When hexagonal GeS (space group P-6m2) is calculated with PBEsol, the cell volume V is 37.83 Å³ and the number of atoms in the cell is 2. We ran r2SCAN on monoclinic Rh3Pd2Pt3 (space group C2/m) and found that its cell volume V (16 atoms) is 234.9 Å³. We ran LDA on hexagonal LaSb (space group P63/mmc) and found that its cell volume V (Z = 2) is 136.8 Å³. We ran r2SCAN on orthorhombic RbCaI3 (space group Pnma) and found that its cell volume V is 851.4 Å³ and its number of atoms in the cell is 20. We ran r2SCAN on full-Heusler Co2MnGe and found that its cell volume V (16 atoms) is 183.7 Å³. We ran PBE on orthorhombic Sc3Al2N5 (space group Immm) and found that its cell volume V is 208.3 Å³ and its number of atoms in the cell is 20. When LiCa2Ga (space group Pmma) is calculated with r2SCAN, the cell volume V (8 atoms) is 233.4 Å³ and the volume per atom is 29.17 Å³. When monoclinic Bi3Mn2O7 (space group Cm) is calculated with r2SCAN+U, the cell volume V is 684.0 Å³ and the number of atoms in the cell is 48. We ran PBE on rock-salt LaP and found that its cell volume V (8 atoms) is 221.3 Å³. When monoclinic Rb2KYF6 is calculated with r2SCAN, the cell volume V is 395.0 Å³ and the number of formula units Z is 2. When tetragonal Cs2SCl4Br2 (space group I4/mmm) is calculated with LDA, the cell volume V (18 atoms) is 495.2 Å³. We ran r2SCAN on monoclinic Rb2Ga2SeTe3 (space group C2) and found that its cell volume V is 578.7 Å³ and its number of formula units Z is 2. We ran PET-MAD-S 1.6 (machine-learned potential) on hexagonal Ba2PtCuBi2 (space group P-6m2) and found that its cell volume V (6 atoms) is 187.0 Å³. We ran r2SCAN on tetragonal BaTiS3 (space group P4mm) and found that its cell volume V (Z = 1) is 113.2 Å³. When In2GaAlO6 (space group P-6m2) is calculated with SevenNet-l3i5 (machine-learned potential), the cell volume V is 116.3 Å³, the number of atoms in the cell is 10 and the volume per atom is 11.63 Å³. We ran r2SCAN+U on rhombohedral NiFe2(PO4)3 (space group R-3c) and found that its cell volume V (hexagonal axes) is 1287 Å³ and its number of formula units Z is 6.